Calculated properties

[r²SCAN] CoGa2S4 (cobalt thiogallate) (I-42m, tetragonal): in-plane (ab) hole effective mass = 4.3 m_e, m_h* (∥ c) = 2.8 m_e
[r2SCAN+U+rVV10] NaTlMnBr6 (P312, trigonal): in-plane (ab) hole effective mass = 1.5 m_e, m_h* (∥ c) = 1.1 m_e
[r2SCAN+U] Rb3Zn2NiF9 (P-3m1, trigonal): in-plane (ab) hole effective mass = 1.3 m_e, m_h* (∥ c) = 1.3 m_e
[r2SCAN+rVV10] Ba2NAt (R-3m, rhombohedral): in-plane (ab) hole effective mass = 1.6 m_e, m_h* (∥ c) = 3.1 m_e
[r2SCAN+rVV10] Ba3Ti2S7 (Cmmm, orthorhombic): hole effective mass along [100] = 0.93 m_e, hole effective mass along b = 1.9 m_e, m_h* (∥ c) = 11 m_e
[r²SCAN] Tl2ZnPu3O12 (C2/m): hole effective mass along b = 2.4 m_e
[r2SCAN+rVV10] Rb2Cr2TiSe6 (C2/m, monoclinic): hole effective mass along [100] = 0.64 m_e, hole effective mass along b = 0.68 m_e, effective mass of holes along c* = 23 m_e
[r2SCAN+rVV10] C14H34B18CoOS4 (P1, triclinic): hole effective mass along [100] = 1.7 m_e
[r²SCAN] huntite-type ytterbium aluminum borate: in-plane (ab) hole effective mass = 18 m_e
[r2SCAN+U] NiCo(PO4)2 (P21/m): hole effective mass along b = 5.6 m_e, hole mass 20° off the ab-plane normal = 20 m_e, m_h at 20° to [100] = 36 m_e
[r²SCAN] AgBS2 (R3c, rhombohedral): in-plane (ab) hole effective mass = 2.4 m_e, m_h* (∥ c) = 3.3 m_e
[r2SCAN+rVV10] NaTlAg2Cl6 (R3, rhombohedral): in-plane (ab) hole effective mass = 3.1 m_e, m_h* (∥ c) = 2.4 m_e
[r²SCAN] K2TeF6 (P31c, trigonal): in-plane (ab) hole effective mass = 16 m_e, m_h* (∥ c) = 12 m_e
[r2SCAN+rVV10] Cs2CaBr3Cl (Immm, orthorhombic): hole effective mass along b = 3.9 m_e, m_h* (∥ c) = 4.9 m_e, hole effective mass along [100] = 14 m_e
[r2SCAN+rVV10] Ba2Ag2Se3 (C2/m): hole effective mass along b = 0.32 m_e, m_h at 5° to [001] = 1.7 m_e, hole effective mass m_h* at 5° from the (100) normal = 3.2 m_e
[r²SCAN] InAl3N4 (Cm, monoclinic): hole effective mass along b = 0.60 m_e, m_h* (∥ c) = 2.9 m_e, effective mass of holes normal to the (100) plane = 48 m_e
[r2SCAN+U] YMnCrO6 (P-31c, trigonal): in-plane (ab) hole effective mass = 12 m_e, m_h* (∥ c) = 2.3 m_e
[r²SCAN] BaAgZrF7 (Pnma, orthorhombic): hole effective mass along b = 17 m_e
[r2SCAN+rVV10] orthorhombic SiP2 (Pnma): hole effective mass along [100] = 0.76 m_e, hole effective mass along b = 1.3 m_e, m_h* (∥ c) = 1.9 m_e
[r2SCAN+rVV10] Cs2NaTl3Br6 (C2/m, monoclinic): hole mass 17° off the ab-plane normal = 2.4 m_e, hole effective mass along b = 2.6 m_e, m_h at 17° to [100] = 3.0 m_e
[r2SCAN+rVV10] Pd(O2)Cl2 (P-1, triclinic): effective hole mass at 11 degrees from the direction perpendicular to the a–c plane = 1.2 m_e, m_h at 5° to [100] = 2.9 m_e
[r2SCAN+rVV10] NaGdSe2 (R-3m, rhombohedral): in-plane (ab) hole effective mass = 0.88 m_e, m_h* (∥ c) = 1.5 m_e
[r²SCAN] AgPaSiO5 (C2/c, monoclinic): effective mass of holes normal to the (100) plane = 4.2 m_e, m_h* (∥ c) = 4.9 m_e, hole effective mass along b = 19 m_e
[r2SCAN+U] MnP2O7 (P-1): hole mass along an axis tilted 9° from [011] = 3.3 m_e, hole effective mass m_h* at 13° from the (100) normal = 6.9 m_e
[r2SCAN+rVV10] Zr2At3Br3 (P-62m, hexagonal): in-plane (ab) hole effective mass = 5.1 m_e, m_h* (∥ c) = 0.11 m_e
[r²SCAN] Sr(NH2)2 (strontium amide) (P2_1/c, monoclinic): hole effective mass along b = 1.0 m_e, hole effective mass along [101] = 1.1 m_e, hole effective mass along [10−1] = 5.8 m_e